Computed values

Formula  Symmetry  Theory  Result
BNiTi  Cmcm  r2SCAN  convex hull distance ΔE_hull 68 meV per atom; cohesive energy (E_coh) 5.89 eV per atom; density of states at the Fermi level 0.57 per eV per atom; bare electronic specific heat coefficient γ 3.99 mJ/(mol K²); ρ_calc 6.25 g cm⁻³
CuFe3Pd4  P4/mmm  r2SCAN  convex hull distance ΔE_hull 22 meV per atom; cohesive energy (E_coh) 4.41 eV per atom; density of states at the Fermi level 0.59 per eV per atom; bare electronic specific heat coefficient γ 11.20 mJ/(mol K²); ρ_calc 10.03 g cm⁻³
MoRu3V2  P4/mmm  r2SCAN  convex hull distance ΔE_hull 77 meV per atom; cohesive energy (E_coh) 5.82 eV per atom; density of states at the Fermi level 0.86 per eV per atom; bare electronic specific heat coefficient γ 12.24 mJ/(mol K²); ρ_calc 10.03 g cm⁻³
B2PuRh3  P6/mmm  r2SCAN  convex hull distance ΔE_hull 0.0 meV per atom; cohesive energy (E_coh) 6.02 eV per atom; density of states at the Fermi level 0.43 per eV per atom; bare electronic specific heat coefficient γ 6.00 mJ/(mol K²); ρ_calc 12.05 g cm⁻³; energy of formation including the spin-orbit interaction -0.693 eV per atom
BFeV  Cmcm  r2SCAN  convex hull distance ΔE_hull 50 meV per atom; cohesive energy (E_coh) 5.74 eV per atom; density of states at the Fermi level 0.42 per eV per atom; bare electronic specific heat coefficient γ 2.97 mJ/(mol K²); ρ_calc 6.58 g cm⁻³
Mg2Pd2Al  Immm  r2SCAN  convex hull distance ΔE_hull 77 meV per atom; cohesive energy (E_coh) 3.69 eV per atom; density of states at the Fermi level 0.37 per eV per atom; bare electronic specific heat coefficient γ 4.35 mJ/(mol K²); ρ_calc 5.54 g cm⁻³
Br3Cu2  Cc  r2SCAN+rVV10  convex hull distance ΔE_hull 21 meV per atom; cohesive energy (E_coh) 2.93 eV per atom; density of states at the Fermi level 0.97 per eV per atom; bare electronic specific heat coefficient γ 11.40 mJ/(mol K²); ρ_calc 5.03 g cm⁻³
AgAlTi  Imma  r2SCAN  convex hull distance ΔE_hull 114 meV per atom; cohesive energy (E_coh) 3.90 eV per atom; density of states at the Fermi level 0.48 per eV per atom; bare electronic specific heat coefficient γ 3.36 mJ/(mol K²); ρ_calc 6.04 g cm⁻³
Cu2AgIn  Fm-3m  r2SCAN  convex hull distance ΔE_hull 69 meV per atom; cohesive energy (E_coh) 3.23 eV per atom; density of states at the Fermi level 0.25 per eV per atom; bare electronic specific heat coefficient γ 2.40 mJ/(mol K²); ρ_calc 9.50 g cm⁻³
Sr2Pd6ZnB  R-3m  r2SCAN  convex hull distance ΔE_hull 33 meV per atom; cohesive energy (E_coh) 4.17 eV per atom; density of states at the Fermi level 0.28 per eV per atom; bare electronic specific heat coefficient γ 6.7 mJ/(mol K²); ρ_calc 7.98 g cm⁻³
Ag3Au4Ga2  C2/m  r2SCAN  convex hull distance ΔE_hull 15 meV per atom; cohesive energy (E_coh) 3.23 eV per atom; density of states at the Fermi level 0.26 per eV per atom; bare electronic specific heat coefficient γ 5.58 mJ/(mol K²); ρ_calc 13.44 g cm⁻³; energy of formation including the spin-orbit interaction -0.125 eV per atom
Pd3Sn  Pmmn  r2SCAN  convex hull distance ΔE_hull 18 meV per atom; cohesive energy (E_coh) 4.37 eV per atom; density of states at the Fermi level 0.36 per eV per atom; bare electronic specific heat coefficient γ 3.44 mJ/(mol K²); ρ_calc 11.37 g cm⁻³; energy of formation including the spin-orbit interaction -0.476 eV per atom